DFT results

amorphous Ge37In20Se43
functional: r²SCAN+rVV10
remark: a learned potential made the glass; this method failed its lab check; its conductivities tend to be low
κAF at 300 K: 0.225 W/m-K
heat diffusivity at 300 K: 0.149 mm²/s

a-Se-As-S (33 at.% As and 14 at.% S, balance Se)
functional: r²SCAN+rVV10
remark: a learned potential made the glass; this method failed its lab check; its conductivities tend to be low
κAF at 300 K: 0.150 W/m-K
heat diffusivity at 300 K: 0.110 mm²/s